When Co3Ni (space group C2/m) is calculated with PET-OMat-S (machine-learned potential), the unit cell volume is 86.59 Å³ and the number of formula units Z is 2. We ran DFT-r2SCAN on Ca3LaPd4 (space group Amm2) and found that its unit cell volume is 381.6 Å³ and its number of formula units Z is 2. When VNiPd14 (space group P4/mmm) is calculated with DFT-r2SCAN, the unit cell volume (16 atoms) is 233.6 Å³. We ran r2SCAN+D3(BJ) on C8H6S2 (space group P21/c) and found that its unit cell volume (32 atoms) is 366.0 Å³ and its volume per atom is 11.44 Å³. When cubic perovskite BaCrO3 is calculated with SCAN (remark: not the ground state), the unit cell volume is 60.68 Å³, the number of atoms in the cell is 5 and the volume per atom is 12.14 Å³. We ran DFT-r2SCAN on LaSc3Si3 (space group Cc) and found that its unit cell volume is 2967 Å³, its number of formula units Z is 20 and its volume per atom is 21.19 Å³. When ZnSnSbP (space group Cc) is calculated with DFT-r2SCAN, the unit cell volume is 426.9 Å³ and the number of atoms in the cell is 16. When Au5Ag4Sb (space group P3m1) is calculated with DFT-r2SCAN, the unit cell volume (10 atoms) is 205.2 Å³ and the volume per atom is 20.52 Å³. We ran DFT-HSE06 on FeRu5Sn6 (space group C2/m) and found that its unit cell volume is 464.4 Å³ and its number of atoms in the cell is 24. When C22H4F8O2 (space group P-1) is calculated with rVV10, the unit cell volume (Z = 1) is 378.5 Å³. When HgF (space group F-43m) is calculated with r2SCAN+D3(BJ), the unit cell volume is 171.2 Å³, the number of atoms in the cell is 8 and the volume per atom is 21.40 Å³. We ran DFT-PBEsol on HgGaSn2O6 (space group R3) and found that its unit cell volume (hexagonal axes, 30 atoms) is 372.3 Å³. We ran DFT-r2SCAN on ZrO2 (space group Pca21) and found that its unit cell volume (Z = 4) is 136.7 Å³. When PtSbS (space group P213) is calculated with DFT-HSE06, the unit cell volume is 239.2 Å³ and the number of formula units Z is 4. When Ba3Lu2O5Cl2 (space group I4/mmm) is calculated with DFT-r2SCAN, the unit cell volume (24 atoms) is 469.2 Å³. When Ba4BiO2Br (space group P4mm) is calculated with r2SCANh, the unit cell volume is 259.4 Å³, the number of formula units Z is 1 and the volume per atom is 32.42 Å³. We ran DFT (LDA) on LiNbF6 (space group Fm-3m) and found that its unit cell volume (32 atoms) is 451.4 Å³. We ran DFT-r2SCAN on MgCd2Zn2Te5 (space group R3m) and found that its unit cell volume (hexagonal axes) is 966.7 Å³, its number of formula units Z is 3 and its volume per atom is 32.22 Å³. When WTaCSi (space group P3m1) is calculated with DFT-r2SCAN, the unit cell volume (Z = 1) is 52.51 Å³. We ran r2SCAN+U on Rb2NpPuO6 (space group Fm-3m) and found that its unit cell volume (40 atoms) is 644.8 Å³. When NbWMo2Se8 (space group Pmm2) is calculated with rev-vdW-DF2, the unit cell volume (12 atoms) is 256.3 Å³. We ran DFT-PBEsol on SrAuBi (space group F-43m) and found that its unit cell volume (12 atoms) is 351.0 Å³. We ran CHGNet 0.3.0 (machine-learned potential) on HfTaTi2O8 (space group C2/m) and found that its unit cell volume (24 atoms) is 278.8 Å³. When Hf5CPN3 (space group Cm) is calculated with PET-OMat-S (machine-learned potential), the unit cell volume is 262.5 Å³, the number of atoms in the cell is 20 and the volume per atom is 13.12 Å³.